First-principles data

Calculations on IrIn8O8 in Fm-3m, no. 225 with r2SCAN yield an unscreened plasma frequency of 0.99 eV, a Fermi-surface rms average of vF of 1.03 ×10⁵ m/s, a ρλ of 58.9 ×10⁻¹⁶ Ω m² and a charge-current spin polarization Pj of -100 %.